Simulation summary

Pb3Si2B6O16 (space group P-1); r2SCAN; hole effective mass at 6 degrees from the crystallographic a direction 2.0 m₀; effective hole mass along a direction 8 degrees from the crystallographic b axis 4.9 m₀; m* of holes at 5° from the normal to (001) 15 m₀
CdSe(100) (F-43m)/BaTiO3(100) (P4mm) junction; r2SCAN+rVV10; work of separation 0.64 J m-2; minimum atom–atom distance between film and substrate 2.30 Å; interface dipole 0.74 eV
strontium titanate (space group P4mm); r2SCAN; ρ 5.10 g/cm3 [measured: SrTiO3 (Pm-3m): density = 5.13 g/cm³ (specific gravity)]
Fe7Al8 (space group P4/mmm), double counting: fixed, bands: r2scan, kelvin: 600; r2SCAN+DMFT at 600 K with a fixed double counting; spectral weight on magnetic ions normalised to the total at the poorer edge of the DMFT energy gap, assigned 0 if there is no gap or a broad band sets it 0.00 %
Pb3Ga3Ge2SbO14 (space group P321); r2SCAN; frequency of the most intense IR-active phonon 484 cm-1; I_IR of the strongest band 1922 km/mol; ΣI_IR 15638 km/mol; highest LO frequency of the IR-active modes 823 cm-1
Li2NiW2O8 (space group P-1); r2SCAN+U; energy above hull (E_hull) 0.0 meV per atom; ρ 7.04 g/cm3
bismuth telluride (space group R3m); r2SCAN with spin–orbit coupling (remark: The undoped crystal's own electrons and holes change the coefficient by 10 μV/K or more up to 10¹⁸ per cm³ at 300 K, up to 10²⁰ at 600 K and up to 10²⁰ at 900 K, and the second set's often at heavier doping and lower temperature too. Those values, of which some even have their sign reversed, hang on the gap, and on giving electrons and holes the same relaxation time. r2SCAN usually makes a gap too narrow. HSE06 gives these bands a gap of 0.25 eV); σ/τ (undoped, 300 K) 0.053 ×10¹⁸ per Ω m s; σ/τ (undoped, 600 K) 1.1 ×10¹⁸ per Ω m s; σ/τ (undoped, 900 K) 3.6 ×10¹⁸ per Ω m s
NaAuGa2S4 (space group Cm); r2SCANh; calculated direct gap E_g^dir 3.31 eV; bandgap calculated with spin–orbit coupling (SOC) 3.25 eV; ρ 4.39 g/cm3; E_compound − E_competing phases 54 meV per atom
TaWC2, (11-20) slab, ca. 7 Å thick; HISS; density of electronic states g(E) within roughly 0.2 eV on either side of the Fermi level 0.359 states/eV per atom
Ga2SnCl8 (space group C2/m); HSE06; calculated bandgap 4.39 eV
BaMnSe3 (space group P63/mmc); HSE06; calculated bandgap 0.00 eV
KTaN2 (space group I-42d); r2SCAN; energy above hull (E_hull) 7 meV per atom; cohesive energy 5.71 eV/atom; ρ 5.61 g/cm3; SOC-corrected formation energy -1.110 eV/atom
RbLaSi(CN2)4 (space group I-4); r2SCAN (remark: elastically unstable); elastic stiffness C16 13.8 GPa
TiPd3In (space group C2/m); r2SCAN; In quadrupolar coupling constant C_Q (absolute value) 78.2 MHz; max. NQR freq. (In) 12.6 MHz
AgP3Se6 (space group C2); r2SCAN; RI for light linearly polarised in the direction θ = 1° (from z), φ = 0° (from x) 2.526; refractive index for light polarized along the b axis 3.403; RI for light linearly polarised in the direction θ = 89° (from z), φ = 180° (from x) 3.504
Cr6Al2GaB6 (space group C2/m), +3% biaxial strain in the (100) plane; LDA; density of electronic states g(E) within roughly 0.4 eV on either side of the Fermi level 0.624 states/eV per atom
CdGaAsO (space group P63); r2SCAN+rVV10; net magnetization 0.00 μ_B/atom
NbRh3(111) (Pm-3m)/MgB9N(0001) (R-3m) junction; r2SCAN+rVV10; minimum atom–atom distance between film and substrate 2.20 Å; interface dipole 0.71 eV
Ni2Cu3Al (space group Cmmm); r2SCAN; ε_1 at 633 nm -6.6; imaginary part of the relative permittivity at 633 nm 19
Sr4Ga(CN2)N3 (space group P21/c); r2SCAN; electron effective mass m* along a direction tilted 3° from the reciprocal axis a* 0.51 m₀; m_e* at 3° from c 0.61 m₀; electron m* (∥ b) 1.1 m₀
CrCoRuAl (space group F-43m); r2SCAN; net magnetization 0.00 μ_B/atom
Fm-3m Ni(100) on Fm-3m Ca(100); r2SCAN+rVV10; work of separation 2.46 J m-2; minimum atom–atom distance between film and substrate 2.59 Å; Φ(Ni) − Φ(Ca) 2.18 eV
LaCuAs2 (space group Fmm2); r2SCAN; ε_2 at 3 eV excluding the intraband (Drude) term 18; ε_2 at 5 eV excluding the intraband (Drude) term 9.5
CsNa3TiO4 (space group P-1); r2SCAN; occupation n_5p per Cs atom 5.9; mean energy of the filled cesium 5p states measured from the valence band edge -7.08 eV; occupation n_3d per Ti atom 2.2; mean energy of the filled titanium 3d states measured from the valence band edge -1.72 eV; occupation n_2p per O atom 5.1; mean energy of the filled oxygen 2p states measured from the valence band edge -1.06 eV
HfCuAl2 (space group Cmcm); r2SCAN; N(E_F) 0.64 per eV per atom
LiCl(100) (Fm-3m)/LiRhO2(0001) (R-3m) junction; r2SCAN+rVV10; work of separation 0.606 J m-2; minimum atom–atom distance between film and substrate 1.94 Å; interface dipole 1.82 eV
Hf9Ni11 (space group I4/m); r2SCAN (remark: elastically unstable); ρ 12.2 g/cm3
Ca2Ga2S5 (space group P-3m1); DD-r2SCANH; calculated bandgap 2.43 eV
TiCuSn2 (space group P4/nmm); r2SCAN; reflectance dip wavelength 490 nm; reflectivity at the dip 54 %
Sc2NiGa3 (space group Cm); r2SCAN; mean Bader atomic volume of scandium 11.6 Å^3; mean Bader atomic volume of nickel 17.8 Å^3; mean Bader atomic volume of gallium 19.7 Å^3
La6SbP2S3 (space group C2/m); r2SCAN+rVV10; modulus of rigidity (G) 43.7 GPa; elastic modulus (E) 110 GPa; Poisson's ratio (μ) 0.26; ρ 5.58 g/cm3; bulk modulus (K) 76.5 GPa; universal anisotropy 1.3
In2Ga3P3Te2Se (space group Pmm2); PBEsol; B_0 52 GPa